Simulation summary

## CaAg$_{2}$Ga$_{4}$ [C2/m]
r2SCAN results
plasma frequency ω$_{p}$: 5.36 eV
rms Fermi velocity ⟨v_F²⟩^(1/2): 7.74 ×10⁵ m/s
resistivity–mean free path product (ρλ): 14.2 ×10⁻¹⁶ Ω m²
smallest intraband plasma frequency: 4.71 eV
Drude plasma energy (maximum over directions): 6.26 eV
resistivity × MFP along the best axis: 11.4 ×10⁻¹⁶ Ω m²

## Ga2Al2Sn [P4/mbm]
r2SCAN results
plasma frequency ω$_{p}$: 9.02 eV
rms Fermi velocity ⟨v_F²⟩^(1/2): 12.5 ×10⁵ m/s
resistivity–mean free path product (ρλ): 8.07 ×10⁻¹⁶ Ω m²
smallest intraband plasma frequency: 8.19 eV
Drude plasma energy (maximum over directions): 10.48 eV
resistivity × MFP along the best axis: 6.38 ×10⁻¹⁶ Ω m²